DFT results

[r2SCAN+DMFT at 600 K, paramagnetic] BaYCu2O5 (P4/mmm), double counting: following, bands: r2scan, kelvin: 600: DMFT gap in the paramagnetic phase = 0.0 eV
[DFT-r2SCAN] Ca2AgZn3 (Cm): volume = 21 A^3/atom
[DFT-r2SCAN] Ag5Se2S (Imm2): mean Bader effective charge QB of Ag = 0.35 e, mean Bader effective charge QB of Se = -0.54 e, mean Bader effective charge QB of S = -0.70 e
[r2SCAN+rVV10 shifted to the HSE06 gap] SnS2 (R-3m): computed absorption threshold measured from the band-gap energy = 0.50 eV, direct optical absorption onset E_onset at 10 μm⁻¹ = 3.80 eV, direct absorption coefficient at 589 nm = 0.00 per μm, theoretical maximum power conversion efficiency of a 0.5 μm thick solar cell from direct absorption = 6.0 %
[DFT-r2SCAN] LaZn5 (P6/mmm): D_calc = 7.23 g/cm3, energy above the convex hull of competing phases = 1 meV atom⁻¹, energy of cohesion = 2.22 eV atom⁻¹, density of states at the Fermi level = 0.34 per eV per atom
[DFT-HSE06] LuPb2 (I4/mmm), (100) surface plane, 9.6 Å thick layer: electron work function = 3.4 eV
[DFT-r2SCAN] Mg3NbO5 (P1): net spin moment = 0.0 μB per atom
[DFT-r2SCAN] full-Heusler Co2MnAl, (210) surface plane: γ_surf = 2.4 J/m^2
[DFT-PBEsol] Sr2As2O2S3 (C2/m) (remark: doubtful): electron effective mass m* = 0.38 mₑ
[r2SCAN+rVV10] C16H10AgClN2O4 (Pc), (10-2) surface plane, H-terminated, with H and C beneath and, on the other side, terminated by 2 O, with AgHCl beneath: averaged surface energy E_surf = 0.23 J/m^2, mean tensile surface stress averaged over in-plane directions = 0.1 N/m
[r2SCAN+U] LiLaNp2O8 (Cmmm): lithium electric field gradient (Vzz) = -0.054 ×10²¹ V/m², lithium electric field gradient (EFG) asymmetry parameter = 0.48, magnitude of e²qQ/h at the Li site = 0.052 MHz, highest-frequency Li NQR line = 0.027 MHz, lanthanum electric field gradient (Vzz) = 9.63 ×10²¹ V/m², lanthanum electric field gradient (EFG) asymmetry parameter = 0.37
[DFT-r2SCAN] HfRhIrAl (I-4m2): shear modulus μ = 100 GPa, Young's modulus E = 261 GPa, Poisson ratio = 0.30, D_calc = 13.5 g/cm3, bulk modulus (K) = 221 GPa, universal elastic anisotropy (AU) = 0.41